{"formula": "Fm-3m Pd(111) on C2/m HgCdO2(100)", "xc": "r²SCAN+rVV10", "remark": "this method failed a lab check: work of separation", "work of separation (WoS) [J/m²]": 1.53}
{"formula": "Pb3HgSe2Te2", "sg": "Amm2", "xc": "r²SCAN", "50th-percentile optical transition energy [eV]": 2.655}
{"formula": "AcHgIO6", "sg": "P312", "case": "biaxial ε_∥ = +3%, (0001) plane", "xc": "r²SCAN", "low-frequency dielectric constant": 20.1}
{"formula": "Ca2LaO6Sb", "sg": "R-3", "xc": "r²SCAN", "conduction-band density-of-states effective mass [m0]": 0.59, "effective density of states in the conduction band at room temperature [cm^-3]": 1.1e+19, "splitting between the lowest and second-lowest conduction bands [eV]": 0.60, "m_h [m0]": 3.9, "density of states effective mass of holes [m0]": 8.0, "VB effective density of states at room temperature [cm^-3]": 5.7e+20}
{"formula": "CuLaS2", "sg": "P2_1/c", "case": "Cu_La center", "xc": "HSE06", "transition level ε(-/2-) measured from the VBM [eV]": 0.93, "transition level ε(-/2-) measured down from the CBM [eV]": 1.27}
{"formula": "AlCa2O5V", "sg": "Cm", "case": "at T = 600 K", "xc": "r²SCAN+U", "median free path ℓ of the phonons that carry heat [nm]": 3.6, "median group velocity of heat-carrying phonons [km s⁻¹]": 3.6, "thermal-conductivity-weighted median phonon lifetime [ps]": 1.0}
{"formula": "AlMg7", "sg": "Fm-3m", "xc": "r²SCAN", "NN Mg–Al separation [Å]": 3.13, "d_NN(Mg–Mg) [Å]": 3.13}
{"formula": "Cu2TaZn", "sg": "P4/mmm", "xc": "r²SCAN", "abs. cross section per particle volume (small sphere in water, 400–700 nm) [μm²/μm³]": 21, "abs. cross section per particle volume (small sphere in water, 700–1350 nm) [μm²/μm³]": 4.2}
{"formula": "Pt(001) on a rock salt-type KCl(001) substrate", "xc": "r²SCAN+rVV10 with HSE06 band edges", "electron Schottky barrier [eV]": 3.53}
{"formula": "Al5Fe6Mn(010)", "sg": "Cmmm", "case": "18.0 Å slab", "xc": "SevenNet-l3i5 (machine-learned potential)", "surface energy σ [J/m²]": 1.49}
{"formula": "Ni3Cu", "sg": "P4/mmm", "case": "(100) surface, ending in half a plane of Ni over NiCu", "xc": "r²SCAN", "surface energy σ [J/m²]": 2.37}
{"formula": "Rb2AcReN4", "sg": "Pmn21", "xc": "r²SCAN + SOC", "spin-orbit-induced spin splitting in the valence band [meV]": 11, "coefficient α of the SOC-induced valence-band spin splitting [eV Å]": 0.16, "CB spin splitting [meV]": 0.00, "spin-splitting strength α in the conduction band [eV Å]": 0.05}
{"formula": "C13H12N4O2S2", "sg": "P-1", "xc": "r²SCAN+rVV10", "electron effective mass [m0]": 20.00}
{"formula": "Mn3Cr2Ti(PO4)6", "sg": "P1", "xc": "r²SCAN+U shifted to the HSE06 gap", "index of refraction at 52° to the a-axis for a wavelength of 589 nm": 1.84, "principal refractive index at 589 nm approximately along b*": 1.90, "refractive index (589 nm, 24° from c)": 1.96}
{"formula": "Al2GaP3", "sg": "P3m1", "case": "biaxial ε_∥ = -2.4%, (0001) plane", "xc": "r²SCAN", "remark": "without LO-TO splitting", "ω_max(Γ) [cm-1]": 465}
{"formula": "Ag5Br2PS4", "sg": "Amm2", "xc": "r²SCAN", "electric field gradient (EFG) V_zz at phosphorus nuclei [×10²¹ V/m²]": -0.33, "EFG asymmetry (P)": 0.80, "electric field gradient (EFG) V_zz at bromine nuclei [×10²¹ V/m²]": -15.5, "EFG asymmetry (Br)": 0.38, "absolute value of eQV_zz/h at the bromine nucleus [MHz]": 116, "position of the highest-frequency peak in the bromine NQR spectrum [MHz]": 59.3}
{"formula": "GaAlO3", "sg": "R3m", "case": "at 2 GPa", "xc": "rev-vdW-DF2", "remark": "doubtful", "direction-averaged lattice contribution to the thermal conductivity at room temperature [W/(m K)]": 6.125, "lattice contribution to the thermal conductivity normal to the c axis at room temperature [W/(m K)]": 5.853, "average lattice thermal conductivity of the isotopically pure crystal at room temperature [W/(m K)]": 6.143}
{"formula": "AgAlO4Si", "sg": "I-4", "xc": "r²SCAN", "powder SHG coefficient [pm/V]": 0.35, "max. d_SHG (all polarizations parallel) [pm/V]": 0.48, "Miller's ratio [pm/V]": 0.057}
{"formula": "Bi4Se3Te3", "sg": "R3m", "case": "positive charge carriers (holes)", "xc": "r²SCAN + SOC", "remark": "The undoped crystal's own electrons and holes change the coefficient by 10 μV/K or more up to 10¹⁹ per cm³ at 300 K, up to 10²⁰ at 600 K and up to 10²⁰ at 900 K, and the second set's often at heavier doping and lower temperature too. Those values hang on the gap, and on giving electrons and holes the same relaxation time. r2SCAN usually makes a gap too narrow. HSE06 gives these bands a gap of 0.17 eV", "Seebeck coefficient at 600 K and a carrier concentration of 1e+20 cm⁻³ [μV K⁻¹]": 190, "Seebeck coefficient at 600 K and a carrier concentration of 1e+21 cm⁻³ [μV K⁻¹]": 61}
{"formula": "Ca2F6Sr", "sg": "I4/mmm", "case": "positive charge carriers (holes)", "xc": "r²SCAN + SOC", "Seebeck coefficient at room temperature and a carrier concentration of 1e+18 cm⁻³ [μV K⁻¹]": 764, "Seebeck coefficient at room temperature and a carrier concentration of 1e+19 cm⁻³ [μV K⁻¹]": 566, "Seebeck coefficient at room temperature and a carrier concentration of 1e+20 cm⁻³ [μV K⁻¹]": 370, "Seebeck coefficient at room temperature and a carrier concentration of 1e+21 cm⁻³ [μV K⁻¹]": 191}
{"formula": "C11H10Cu2I2N2S", "sg": "P-1", "case": "Cu vacancy, site 2i at 0.43 0.41 0.08", "xc": "r²SCAN+rVV10 with HSE06 band edges", "transition level ε(0/-) measured from the VBM [eV]": 0.32, "transition level ε(0/-) measured down from the CBM [eV]": 2.46}
{"formula": "CrGa2MnRh4", "sg": "P4/mmm", "xc": "r²SCAN", "E_f [eV/atom]": -0.60}
{"formula": "RbYNiS3", "sg": "P21/m", "xc": "r²SCAN+rVV10", "mean atomic volume [Å^3/atom]": 25.7}
{"formula": "GeIn2Sr3", "sg": "Cmcm", "xc": "r²SCAN", "shear elastic modulus [GPa]": 23.1, "E-modulus [GPa]": 56.1, "negative ratio of transverse to axial strain": 0.22, "volumetric mass density [g cm⁻³]": 4.64, "bulk modulus of elasticity [GPa]": 32.8, "universal anisotropy factor A_U": 0.31}